DFT results

DFT-r2SCAN gives monoclinic LaGa₃ (C2/m) a 46 component of the elastic stiffness tensor in Voigt notation of 4.7 GPa.

DFT-r2SCAN predicts that tetragonal Mg₈In (I4/mmm) has a 11 component of the elastic stiffness tensor in Voigt notation of 75.8 GPa, a 12 component of the elastic stiffness tensor in Voigt notation of 21.7 GPa, a 13 component of the elastic stiffness tensor in Voigt notation of 28.1 GPa, a 33 component of the elastic stiffness tensor in Voigt notation of 68.4 GPa, a 44 component of the elastic stiffness tensor in Voigt notation of 27.7 GPa and a 66 component of the elastic stiffness tensor in Voigt notation of 18.2 GPa.

DFT-r2SCAN predicts that orthorhombic IrPSe (Pbca) has a 11 component of the elastic stiffness tensor in Voigt notation of 406 GPa, a 12 component of the elastic stiffness tensor in Voigt notation of 76.3 GPa, a 13 component of the elastic stiffness tensor in Voigt notation of 77.5 GPa, a 22 component of the elastic stiffness tensor in Voigt notation of 348 GPa, a 23 component of the elastic stiffness tensor in Voigt notation of 66.2 GPa and a 33 component of the elastic stiffness tensor in Voigt notation of 355 GPa.

DFT-r2SCAN gives orthorhombic La₂Rh₂In (Immm) a 11 component of the elastic stiffness tensor in Voigt notation of 130 GPa, a 12 component of the elastic stiffness tensor in Voigt notation of 71.3 GPa, a 13 component of the elastic stiffness tensor in Voigt notation of 81.8 GPa, a 22 component of the elastic stiffness tensor in Voigt notation of 147 GPa, a 23 component of the elastic stiffness tensor in Voigt notation of 54.1 GPa and a 33 component of the elastic stiffness tensor in Voigt notation of 122 GPa.

r2SCAN+rVV10 gives triclinic SbCl₂F₅ (P1̄) a 24 component of the elastic stiffness tensor in Voigt notation of 0.8 GPa, a 25 component of the elastic stiffness tensor in Voigt notation of 1.0 GPa, a 26 component of the elastic stiffness tensor in Voigt notation of 1.5 GPa, a 34 component of the elastic stiffness tensor in Voigt notation of -3.7 GPa, a 35 component of the elastic stiffness tensor in Voigt notation of 2.2 GPa and a 36 component of the elastic stiffness tensor in Voigt notation of -4.3 GPa.

DFT-r2SCAN gives orthorhombic ScCu₅Ga₇ (Imm2) a 11 component of the elastic stiffness tensor in Voigt notation of 175 GPa, a 12 component of the elastic stiffness tensor in Voigt notation of 77.3 GPa, a 13 component of the elastic stiffness tensor in Voigt notation of 66.8 GPa, a 22 component of the elastic stiffness tensor in Voigt notation of 165 GPa, a 23 component of the elastic stiffness tensor in Voigt notation of 82.3 GPa and a 33 component of the elastic stiffness tensor in Voigt notation of 224 GPa.

r2SCAN+rVV10 predicts that monoclinic MnTeSe₄ (C2/m) has a 46 component of the elastic stiffness tensor in Voigt notation of -5.9 GPa.

DFT-r2SCAN gives Zr3RhIr2Ga3 (P-62m) a 11 component of the elastic stiffness tensor in Voigt notation of 272 GPa, a 12 component of the elastic stiffness tensor in Voigt notation of 124 GPa, a 13 component of the elastic stiffness tensor in Voigt notation of 153 GPa, a 33 component of the elastic stiffness tensor in Voigt notation of 177 GPa and a 44 component of the elastic stiffness tensor in Voigt notation of 88.5 GPa.

DFT-r2SCAN predicts that monoclinic La₄Rh₂Ga (Cc) has a 44 component of the elastic stiffness tensor in Voigt notation of 16.7 GPa, a 55 component of the elastic stiffness tensor in Voigt notation of 20.7 GPa, a 66 component of the elastic stiffness tensor in Voigt notation of 16.8 GPa, a 15 component of the elastic stiffness tensor in Voigt notation of -2.4 GPa, a 25 component of the elastic stiffness tensor in Voigt notation of 2.0 GPa and a 35 component of the elastic stiffness tensor in Voigt notation of 2.5 GPa.

DFT-r2SCAN gives monoclinic La₂Ag₃Al (Cm) a 44 component of the elastic stiffness tensor in Voigt notation of 21.5 GPa, a 55 component of the elastic stiffness tensor in Voigt notation of 17.6 GPa, a 66 component of the elastic stiffness tensor in Voigt notation of 18.9 GPa, a 15 component of the elastic stiffness tensor in Voigt notation of 3.5 GPa, a 25 component of the elastic stiffness tensor in Voigt notation of 8.9 GPa and a 35 component of the elastic stiffness tensor in Voigt notation of 2.6 GPa.

DFT-r2SCAN predicts that rhombohedral SrNi₂Sn (R3̄m) has a 11 component of the elastic stiffness tensor in Voigt notation of 169 GPa, a 12 component of the elastic stiffness tensor in Voigt notation of 78.2 GPa, a 13 component of the elastic stiffness tensor in Voigt notation of 21.0 GPa, a 33 component of the elastic stiffness tensor in Voigt notation of 94.9 GPa, a 44 component of the elastic stiffness tensor in Voigt notation of 16.0 GPa and a 14 component of the elastic stiffness tensor in Voigt notation of -2.5 GPa.

r2SCAN+rVV10 predicts that Ba2AuAs2 (C2/m) has a 11 component of the elastic stiffness tensor in Voigt notation of 84.6 GPa, a 12 component of the elastic stiffness tensor in Voigt notation of 26.9 GPa, a 13 component of the elastic stiffness tensor in Voigt notation of 34.0 GPa, a 22 component of the elastic stiffness tensor in Voigt notation of 103 GPa, a 23 component of the elastic stiffness tensor in Voigt notation of 33.4 GPa and a 33 component of the elastic stiffness tensor in Voigt notation of 78.3 GPa.

DFT-r2SCAN gives orthorhombic Nb₃Rh₃Pd₂ (Immm) a 44 component of the elastic stiffness tensor in Voigt notation of 102 GPa, a 55 component of the elastic stiffness tensor in Voigt notation of 109 GPa and a 66 component of the elastic stiffness tensor in Voigt notation of 119 GPa.

DFT-r2SCAN predicts that Ag3TeS (P-1) has a 44 component of the elastic stiffness tensor in Voigt notation of 8.2 GPa, a 55 component of the elastic stiffness tensor in Voigt notation of 11.9 GPa, a 66 component of the elastic stiffness tensor in Voigt notation of 8.5 GPa, a 14 component of the elastic stiffness tensor in Voigt notation of -1.4 GPa, a 15 component of the elastic stiffness tensor in Voigt notation of 0.6 GPa and a 16 component of the elastic stiffness tensor in Voigt notation of 7.3 GPa.

DFT-r2SCAN predicts that AgPdF6 (P-1) has a 45 component of the elastic stiffness tensor in Voigt notation of -2.3 GPa, a 46 component of the elastic stiffness tensor in Voigt notation of 6.6 GPa and a 56 component of the elastic stiffness tensor in Voigt notation of 7.8 GPa.

DFT-r2SCAN predicts that monoclinic Ti₅Nb₂Mo₅ (C2/m) has a 46 component of the elastic stiffness tensor in Voigt notation of 12.3 GPa.

r2SCAN+rVV10 gives triclinic C₂₂H₃₆MnN₆O₁₂ (P1̄) a 11 component of the elastic stiffness tensor in Voigt notation of 20.6 GPa, a 12 component of the elastic stiffness tensor in Voigt notation of 11.8 GPa, a 13 component of the elastic stiffness tensor in Voigt notation of 9.0 GPa, a 22 component of the elastic stiffness tensor in Voigt notation of 66.3 GPa, a 23 component of the elastic stiffness tensor in Voigt notation of 9.5 GPa and a 33 component of the elastic stiffness tensor in Voigt notation of 28.8 GPa.

r2SCAN+rVV10 predicts that monoclinic C₁₀H₁₀Br₂O₂ (Cc) has a 11 component of the elastic stiffness tensor in Voigt notation of 17.5 GPa, a 12 component of the elastic stiffness tensor in Voigt notation of 8.8 GPa, a 13 component of the elastic stiffness tensor in Voigt notation of 11.6 GPa, a 22 component of the elastic stiffness tensor in Voigt notation of 23.6 GPa, a 23 component of the elastic stiffness tensor in Voigt notation of 6.8 GPa and a 33 component of the elastic stiffness tensor in Voigt notation of 18.8 GPa.

DFT-r2SCAN gives Ti6Si2B (P-62m) a 11 component of the elastic stiffness tensor in Voigt notation of 314 GPa, a 12 component of the elastic stiffness tensor in Voigt notation of 80.5 GPa, a 13 component of the elastic stiffness tensor in Voigt notation of 98.3 GPa, a 33 component of the elastic stiffness tensor in Voigt notation of 242 GPa and a 44 component of the elastic stiffness tensor in Voigt notation of 127 GPa.

DFT-r2SCAN predicts that monoclinic DyNi₂B₂ (C2/c) has a 11 component of the elastic stiffness tensor in Voigt notation of 323 GPa, a 12 component of the elastic stiffness tensor in Voigt notation of 123 GPa, a 13 component of the elastic stiffness tensor in Voigt notation of 97.5 GPa, a 22 component of the elastic stiffness tensor in Voigt notation of 213 GPa, a 23 component of the elastic stiffness tensor in Voigt notation of 159 GPa and a 33 component of the elastic stiffness tensor in Voigt notation of 296 GPa.

DFT-r2SCAN gives Ca2LaRhO6 (P21/c) a 44 component of the elastic stiffness tensor in Voigt notation of 43.8 GPa, a 55 component of the elastic stiffness tensor in Voigt notation of 42.3 GPa, a 66 component of the elastic stiffness tensor in Voigt notation of 58.7 GPa, a 15 component of the elastic stiffness tensor in Voigt notation of 0.8 GPa, a 25 component of the elastic stiffness tensor in Voigt notation of 24.1 GPa and a 35 component of the elastic stiffness tensor in Voigt notation of -8.2 GPa.

r2SCAN+rVV10 predicts that monoclinic Ba₆IrO₂ (C2/m) has a 46 component of the elastic stiffness tensor in Voigt notation of 1.8 GPa.

r2SCAN+rVV10 predicts that triclinic TeSe (P1) has a 44 component of the elastic stiffness tensor in Voigt notation of 26.4 GPa, a 55 component of the elastic stiffness tensor in Voigt notation of 29.5 GPa, a 66 component of the elastic stiffness tensor in Voigt notation of 11.2 GPa, a 14 component of the elastic stiffness tensor in Voigt notation of 9.0 GPa, a 15 component of the elastic stiffness tensor in Voigt notation of 0.5 GPa and a 16 component of the elastic stiffness tensor in Voigt notation of 1.1 GPa.

DFT-r2SCAN gives Ba3InSi (C2/m) a 11 component of the elastic stiffness tensor in Voigt notation of 31.3 GPa, a 12 component of the elastic stiffness tensor in Voigt notation of 11.3 GPa, a 13 component of the elastic stiffness tensor in Voigt notation of 6.4 GPa, a 22 component of the elastic stiffness tensor in Voigt notation of 34.1 GPa, a 23 component of the elastic stiffness tensor in Voigt notation of 11.8 GPa and a 33 component of the elastic stiffness tensor in Voigt notation of 38.8 GPa.